Q: What does DFT-LDA give for Pb2SSe in P3m1?
A: The cell volume is 126.7 Å³, the number of formula units Z is 1 and the volume per atom is 31.66 Å³.

Task: estimate the DFT (PBEsol) result for SnPb2SiGe4 in I-4.
Answer: cell volume 445.2 Å³ and number of formula units Z 2